DFT results

triclinic ordered Ge0.3125Si0.6875 (P1, triclinic) by r2SCAN (remark: signs depend on the cell's orientation) → electro-optic coefficient r33 0.02 pm/V, electro-optic coefficient r53 0.02 pm/V, electro-optic coefficient r31 0.02 pm/V, electro-optic coefficient r61 0.02 pm/V, electro-optic coefficient r12 0.01 pm/V, electro-optic coefficient r22 -0.01 pm/V
orthorhombic CaB2C6 (Fmm2, orthorhombic) by r2SCAN (remark: signs depend on the cell's orientation) → electro-optic coefficient r33 13.9 pm/V, electro-optic coefficient r51 -13.4 pm/V, electro-optic coefficient r13 -12.0 pm/V, electro-optic coefficient r23 1.54 pm/V, electro-optic coefficient r42 0.50 pm/V
orthorhombic InAlSeS2 (Cmc21, orthorhombic) by r2SCAN and r2SCAN+rVV10 (remark: signs depend on the cell's orientation) → electro-optic coefficient r23 -2.40 pm/V, electro-optic coefficient r33 -1.38 pm/V, electro-optic coefficient r13 -1.27 pm/V, electro-optic coefficient r42 -0.39 pm/V, electro-optic coefficient r51 -0.01 pm/V
Li2O2 (P-6m2) by r2SCAN (remark: signs depend on the cell's orientation) → electro-optic coefficient r22 1.81 pm/V
Mg3Ga2S6 (R3) by r2SCAN (remark: signs depend on the cell's orientation) → electro-optic coefficient r11 -2.20 pm/V, electro-optic coefficient r13 0.67 pm/V, electro-optic coefficient r51 0.52 pm/V, electro-optic coefficient r33 -0.44 pm/V, electro-optic coefficient r41 0.13 pm/V, electro-optic coefficient r22 -0.09 pm/V
rhombohedral Zn3In2Se6 (R3, rhombohedral) by r2SCAN and r2SCAN+rVV10 (remark: signs depend on the cell's orientation) → electro-optic coefficient r33 -5.37 pm/V, electro-optic coefficient r13 2.17 pm/V, electro-optic coefficient r51 1.53 pm/V, electro-optic coefficient r11 -0.16 pm/V, electro-optic coefficient r41 0.12 pm/V, electro-optic coefficient r22 -0.07 pm/V
tetragonal Na5Sm4Si4O16F (I-4, tetragonal) by r2SCAN (remark: signs depend on the cell's orientation) → electro-optic coefficient r63 0.28 pm/V, electro-optic coefficient r41 0.23 pm/V, electro-optic coefficient r51 0.04 pm/V, electro-optic coefficient r13 -0.04 pm/V
kaolinite (Al2Si2O5(OH)4) by r2SCAN and r2SCAN+rVV10 (remark: signs depend on the cell's orientation) → electro-optic coefficient r33 -2.99 pm/V, electro-optic coefficient r13 -0.34 pm/V, electro-optic coefficient r52 -0.29 pm/V, electro-optic coefficient r62 -0.21 pm/V, electro-optic coefficient r53 0.19 pm/V, electro-optic coefficient r63 -0.15 pm/V
monoclinic ordered MgSnAs0.5P1.5 (C2, monoclinic) by r2SCAN and r2SCAN+rVV10 (remark: signs depend on the cell's orientation) → electro-optic coefficient r63 -1.87 pm/V, electro-optic coefficient r22 -0.31 pm/V
triclinic ordered BaSe1.5S0.5 (P1, triclinic) by r2SCAN and r2SCAN+rVV10 (remark: signs depend on the cell's orientation) → electro-optic coefficient r22 0.93 pm/V, electro-optic coefficient r31 -0.70 pm/V, electro-optic coefficient r11 -0.66 pm/V, electro-optic coefficient r12 0.57 pm/V, electro-optic coefficient r13 0.45 pm/V, electro-optic coefficient r63 -0.42 pm/V
monoclinic ZnSnAsP (Cc, monoclinic) by r2SCAN (remark: signs depend on the cell's orientation) → electro-optic coefficient r62 -0.09 pm/V, electro-optic coefficient r53 0.07 pm/V, electro-optic coefficient r31 0.03 pm/V, electro-optic coefficient r21 0.01 pm/V
orthorhombic ordered CdTe0.25Se0.75 (Pmm2, orthorhombic) by r2SCAN and r2SCAN+rVV10 (remark: signs depend on the cell's orientation) → electro-optic coefficient r42 4.33 pm/V, electro-optic coefficient r51 -4.22 pm/V, electro-optic coefficient r23 4.18 pm/V, electro-optic coefficient r13 -4.13 pm/V, electro-optic coefficient r33 0.04 pm/V